First-principles data

Formula, Space group, System, Theory, Remark, Theoretical electronic band gap [eV]
CsRbGeBr4, "I4mm, no. 107", ε_biax = +1% in the (110) plane, HSE, -, 1.71
diamond-cubic Ge, Fd-3m, -, HSE, -, 0.77
Mg2ScO2(BO3), Pbam, -, HSE, -, 6.61
ordered GeTe0.75S0.25, "Pc, no. 7", -, r2SCAN+rVV10, -, 0.69
Cu2HfS3, "P21/m, no. 11", -, HSE, -, 1.40
TmCd2SbO6, "R3, no. 146", -, HSE, 4f levels left out, 3.47
ordered BaS0.5Se0.5, "R-3m, no. 166", with the lattice vectors of Pb2SSe, HSE, -, 2.32
aluminum diboride, "P6/mmm, no. 191", -, r2SCAN+rVV10, -, 0.00
wurtsalt ZnZrN2, -, -, DD-RSH-CAM with spin-orbit coupling, -, 3.38
Li2TlAsI6, -, "thin film exposing the (11-20) face, ≈11-Å-thick layer, indices in the ordered crystal's lattice basis", HSE, -, 2.33
SnB2O3H2, "P31m, no. 157", -, HSE, -, 3.57
Cs2ZrI5Br, "I4mm, no. 107", -, HSE, -, 2.59